YMoB₄ (1 0 0) surface (Pbam), terminated by B (out of YMoB) over B, YMo (out of YMoB), B, B, B, B, YMoB, B, B, YMoB and B by r2SCAN -> surface energy per unit area 2.84 J/m2
Li₂CdGe (P-3m1) by r2SCAN -> calculated E_gap 0.00 eV
Bi₂WO₄(TeO₃)₂ (C2/c), Pb-on-Bi substitution (Pb(Bi)), in the growth that favours it most by r2SCAN+rVV10 with HSE06 band edges (remark: further charges may be stable) -> E_form at the VBM (q = 0) 1.32 eV, E_form at the VBM (q = -1) 2.16 eV
Sb₂TeS₂ (4 0 1) surface (C2/m) by r2SCAN+rVV10 -> surface energy per unit area 0.20 J/m2
carbon (Fd-3m), Be–C complex (Be(C)–Cᵢ) by r2SCAN (remark: Be_C–C_i(0) has rearranged away from the named sites) -> metastable (+/0) level relative to the valence band maximum 2.37 eV, metastable (0/-) level relative to the valence band maximum 3.66 eV
Zr₆IrSb₂ (P-62m) by r2SCAN -> mean atomic volume 21.9 A^3/atom
C6H8N12Zn (P-1) by r2SCAN+rVV10 -> E_above_hull 282 meV/atom, cohesive energy (E_coh) 4.52 eV per atom, D_calc 1.90 g/cm^3
YCuNiP2 (I-4m2), on the lattice of CaCuNiP2 by r2SCAN -> DOS within ~0.2 eV of E_F 0.420 states/eV per atom, direction-averaged Drude plasma frequency 3.776 eV, ab-plane unscreened plasma frequency 3.506 eV, Drude plasma frequency for light polarized along c 4.266 eV, ρ_0λ averaged over transport directions 15.15 10⁻¹⁶ Ω m², in-plane ρ_0 × λ (⊥ c) 20.49 10⁻¹⁶ Ω m²